According to r²SCAN, ScGaAs₂ (space group Cmc2₁) has a magnetic moment of 0.00 μB/formula unit. According to r²SCAN, Ta2NbCo3Si3 (space group Pnma) has a magnetic moment of 0.00 μB per formula unit. According to GGA-PBEsol, CoInGe (space group P4/nmm) (remark: another spin order may be lower) has a total magnetic moment of 0.58 μB per formula unit. At the GGA-PBEsol level, MnPt₄Ni₄ (space group I4/mmm) shows a magnetic moment of 6.53 μB per formula unit. At the r²SCAN level, IrBe₃ (space group Pm-3m) shows a total spin moment per formula unit of 0.00 μB. According to LDA, SnReS₂Se₂ (space group Cm) (remark: another spin order may be lower) has a total magnetic moment of 0.73 μB per formula unit. At the r2SCANh level, Pb₁₆Ti₁₅VO₄₈ (space group I4/mmm) (remark: the magnetic order is undecided) shows a net magnetic moment of 1.00 μB per formula unit. According to r2SCANh, Ca₇Pd₈InTe₈O₄₈ (space group P1) (remark: the magnetic order is undecided) has a net moment per formula unit of 1.00 μB. According to r²SCAN, Li₈BaCd (space group R-3m) has a total spin moment per formula unit of 0.00 μB. According to r²SCAN, Sr2MnO3F (space group P4/nmm) (remark: not the ground state) has a total magnetic moment of 4.00 μB per formula unit. According to r²SCAN, Zr₃NiBi₇ (space group Pnma) has a net moment of 0.00 μB/formula unit. At the GGA-PBEsol level, LiZnGa (space group P-6m2) shows a total magnetic moment per formula unit of 0.00 μB. At the r2SCAN+U level, Cr₂P₂O₇ (space group C2/m) shows a net moment per formula unit of 0.00 μB. At the r2SCAN+U level, KFeF₄ (space group Cmcm) shows a total magnetic moment of 0.00 μB per formula unit. At the HSE06 level, Ru₃Co₃Ni₂Al₄ (space group P2/m) (remark: another spin order may be lower) shows a magnetic moment per formula unit of 5.82 μB. At the r2SCAN+rVV10 level, Tl3BiTe3 (space group Cc) shows a magnetic moment of 0.00 μB per formula unit. At the MS1 level, Pb₂FeSbO₆ (space group Fm-3m) (remark: not the ground state; doubtful: the cell isn't fully relaxed) shows a net magnetic moment per f.u. of 5.0 μ_B. At the HISS level, Co2InAg3Cu4 (space group Amm2) (remark: another spin order may be lower) shows a magnetic moment of 3.7 μB per formula unit. According to r²SCAN, LiNb₁₂C₉O₆ (space group P-31m) has a total magnetic moment of 0.00 μB/formula unit. According to r2SCAN+U+rVV10, RbCu2MnCl8 (space group P-1) has a net magnetisation of 0.00 μB per formula unit. At the GGA-PBEsol level, LaHf₂N₃ (space group Immm) shows a magnetic moment of 0.00 μB/formula unit. According to r²SCAN, ZnSnS2 (space group Pbcn) has a magnetic moment of 0.00 μB per formula unit. At the r2SCAN+U level, Li3Fe(CO3)(PO4) (space group P21/m) shows a total magnetic moment of 0.00 μB per formula unit. According to r²SCAN, YbIr2Si2 (space group I4/mmm) (remark: the magnetic order is undecided) has a total spin moment of 0.2 μB per formula unit. At the r²SCAN level, KOsO₄ (space group I-4) (remark: the magnetic order is undecided) shows a magnetic moment of 1.00 μB/formula unit. At the HSE06+D3 level, heazlewoodite (Ni₃S₂) (remark: D3 may have made this false) shows a magnetic moment per formula unit of 0.00 μB. According to r2SCAN+U, FeTaO₄ (space group P2₁/c) has a magnetic moment per formula unit of 0.00 μB. According to TPSS, FeRhCo₂ (space group P4/mmm) (remark: another spin order may be lower) has a net magnetisation of 6.92 μB per formula unit. According to rev-vdW-DF2, IrTeI (space group P4₂/mmc) has a magnetic moment per formula unit of 0.00 μB. At the RPBE level, C14 ScFe2 (space group P63/mmc) shows a net magnetic moment of 2.97 μB/formula unit. According to optB86b-vdW, β-AgI (space group P63mc) has a total magnetic moment of 0.00 μB/formula unit. According to r²SCAN, Mn8CoGa (space group Pmn21) has a net moment per formula unit of 0.00 μB.